Simulation summary

At the PBEsol+DMFT level, MnVZr2Ge2 (P-4m2) shows a Sommerfeld coefficient γ of 32.106 mJ/(mol K²).
According to PBEsol+DMFT, Sn2CoCu4Ag (Pmm2) (+1% equibiaxial strain in (010)) has a Sommerfeld coefficient γ of 25.464 mJ/(mol K²).